formula; space group; method; remark; result
SrCuIn; C2/m, monoclinic; r2SCAN meta-GGA; doubtful: two programs disagree under PBEsol; lattice parameter along the a axis 11.44 Å
RaIr₄S₈; C2/m, monoclinic; r2SCAN meta-GGA; -; "m*_DOS (electrons) 2.4 m₀; effective density of states in the conduction band at 300 K 9.1e+19 cm^-3; ΔE to next CB 0.66 eV; effective mass of holes 2.9 m₀; hole DOS effective mass 3.8 m₀; 300 K effective density of valence-band states NV 1.9e+20 cm^-3"